1. HfSn3Se8 (P-3m1): rev-vdW-DF2 unit cell volume 312.6 Å³, number of formula units Z 1, volume per atom 26.05 Å³
2. Ni2ZnGaGe2 (R3m): DFT-PBEsol cell volume V (hexagonal axes) 263.5 Å³, number of formula units Z 3
3. BaCdH4F8 (F222): SevenNet-0+D3(BJ) (machine-learned potential) unit cell volume 708.4 Å³, number of atoms in the cell 56
4. In3AlN2Sb2 (Pm): DFT-HSE06 cell volume V 165.7 Å³, number of atoms in the cell 8
5. Ga5N4As (Imm2): PET-OMat-S (machine-learned potential) unit cell volume 271.0 Å³, number of atoms in the cell 20
6. La2MnAlO6 (R-3): MACE-MPA-0 (machine-learned potential) unit-cell volume (hexagonal axes) 357.5 Å³, number of formula units Z 3
7. MoNb4CN4 (P3m1): MACE-MPA-0 (machine-learned potential) unit cell volume 108.9 Å³, number of formula units Z 1, volume per atom 10.89 Å³
8. Hf2Rh (I4/mcm): MACE-MPA-0 (machine-learned potential) volume of the conventional unit cell (Z = 4) 234.3 Å³, volume per atom 19.52 Å³
9. Mg2Pb5S4Se3 (R3m): PET-OMat-S (machine-learned potential) conventional cell volume (hexagonal axes) 1076 Å³, number of atoms in the cell 42
10. Ga4Al2PAs5 (Cm): DFT-PBEsol volume of the unit cell (Z = 2) 535.8 Å³, volume per atom 22.33 Å³
11. AgMgRhH6 (F-43m): DFT-PBEsol cell volume V (36 atoms) 297.9 Å³
12. Zr2AuAg (P4/mmm): PET-OMat-S (machine-learned potential) unit-cell volume 79.71 Å³, number of atoms in the cell 4
13. KLiO8I2 (R-3m): CHGNet 0.3.0 (machine-learned potential) cell volume (hexagonal axes) 608.7 Å³, number of formula units Z 3
14. Nb3V3Fe2 (Fmmm): MACE-MPA-0 (machine-learned potential) conventional cell volume (Z = 4) 471.7 Å³
15. FeSO4 (Pnma): DFT-PBEsol unit cell volume (Z = 4) 278.8 Å³
16. CsLuTe2 (R-3m): DFT-PBEsol unit cell volume (hexagonal axes, Z = 3) 438.8 Å³
17. FePd3Cu (Cmcm): DFT-HSE06 conventional cell volume 280.4 Å³, number of formula units Z 4
18. Mg2SSe (Fmmm): DFT-r2SCAN unit cell volume 1212 Å³, number of formula units Z 16
19. Fe2OTe (P2_1/m): DFT-PBE volume of the unit cell 139.9 Å³, number of atoms in the cell 8
20. NbRuRhGa (F-43m): TPSS unit-cell volume (16 atoms) 236.6 Å³
21. Lu3Y2Ge3 (P63/mcm): DFT-r2SCAN cell volume V (16 atoms) 381.6 Å³, volume per atom 23.85 Å³
22. Ni2In (Pnma): DFT-PBEsol unit cell volume (12 atoms) 160.0 Å³
23. TiCoCuAl (Pmm2): SOGGA cell volume V (Z = 1) 50.84 Å³
24. open-framework Si (Si24): SCAN+rVV10 unit cell volume 513.9 Å³, number of atoms in the cell 24
25. Ti3MnPt12 (Im-3m): MACE-MPA-0 (machine-learned potential) unit cell volume 490.2 Å³, number of atoms in the cell 32
26. TiGe2O6 (P4_2/mnm): r2SCAN+U unit cell volume 174.8 Å³, number of formula units Z 2, volume per atom 9.710 Å³
27. TaRhNi4 (F-43m): BLYP volume of the conventional unit cell (Z = 4) 308.4 Å³, volume per atom 12.85 Å³
28. CsRbAgSb (Ama2): PET-OMAD-S (machine-learned potential) conventional cell volume (Z = 4) 614.4 Å³
29. Pb5HfTi4O15 (Cm): r2SCAN+U unit-cell volume (50 atoms) 660.0 Å³
30. CuAl (P4_2/mmc): optPBE-vdW conventional cell volume (Z = 4) 111.2 Å³, volume per atom 13.90 Å³
31. Pd5Se4 (C2/m): DFT-r2SCAN volume of the unit cell 329.6 Å³, number of formula units Z 2
32. TiRh5 (Cmmm): MACE-MPA-0 (machine-learned potential) cell volume (Z = 2) 170.9 Å³